| Compound | Space group | Functional | Remark | Result |
|---|---|---|---|---|
| CaIr<sub>2</sub>B<sub>2</sub> (calcium iridium boride) | Fddd, #70 | DFT (PBEsol) | - | conventional cell volume (Z = 8) 578.9 Å³; volume per atom 14.47 Å³ |
| intermetallic BeZn<sub>2</sub> | I4/mmm, #139 | PET-OMat-S (machine-learned potential) | - | unit cell volume 75.71 Å³; number of atoms in the cell 6 |
| RuP<sub>3</sub> (ruthenium phosphide) | P-1, #2 | HSE06 hybrid DFT | - | conventional cell volume (Z = 4) 240.5 Å³ |
| Rb<sub>2</sub>BeO<sub>2</sub> (rubidium beryllium oxide) | I4/mmm, #139 | HSE06 hybrid DFT | - | volume of the unit cell 212.3 Å³; number of atoms in the cell 10 |
| SrBaZr2O6 | P4/mmm | DFT-LDA | - | conventional cell volume (10 atoms) 140.7 Å³ |
| Tl<sub>2</sub>CdBr<sub>2</sub>F<sub>2</sub> | I4/mmm, #139 | r2SCAN+rVV10 | - | unit cell volume (Z = 2) 333.2 Å³; volume per atom 23.80 Å³ |
| RbMg<sub>4</sub>P<sub>3</sub> (rubidium magnesium phosphide) | R-3m, #166 | MACE-MPA-0 (machine-learned potential) | - | unit-cell volume (hexagonal axes, 24 atoms) 573.4 Å³; volume per atom 23.89 Å³ |
| Re<sub>2</sub>S<sub>3</sub>Se | P3m1, #156 | PBE+D3(BJ) | - | volume of the conventional unit cell 104.2 Å³; number of atoms in the cell 6 |
| barium monotelluride (BaTe) | R-3m, #166 | r2SCAN+rVV10 | - | cell volume (hexagonal axes) 2329 Å³; number of atoms in the cell 54 |
| PdNiSi (palladium nickel silicide) | P-62m, #189 | DFT (PBEsol) | - | unit-cell volume (9 atoms) 110.8 Å³; volume per atom 12.31 Å³ |
| Cd3Se3O10 | P21 | PET-MAD-S 1.6 (machine-learned potential) | - | cell volume V 458.5 Å³; number of atoms in the cell 32 |
| rock-salt ZrC | Fm-3m | CHGNet 0.3.0 (machine-learned potential) | - | unit cell volume (8 atoms) 105.2 Å³; volume per atom 13.15 Å³ |
| SrCoSi (strontium cobalt silicide) | P4/nmm, #129 | MS-B86bl | - | unit cell volume (6 atoms) 139.5 Å³ |
| intermetallic Ba<sub>2</sub>CoSn | R3m, #160 | DFT (PBEsol) | - | cell volume (hexagonal axes, Z = 3) 458.4 Å³; volume per atom 38.20 Å³ |
| Li<sub>2</sub>BaAsP | Fmm2, #42 | r2SCAN-L | - | cell volume (Z = 4) 414.8 Å³; volume per atom 20.74 Å³ |
| stannic selenide (SnSe<sub>2</sub>) | I-42d, #122 | PET-OMAD-S (machine-learned potential) | doubtful: it relaxed to a cell whose proportions differ from the given one's by over 8% | unit-cell volume (Z = 4) 357.6 Å³ |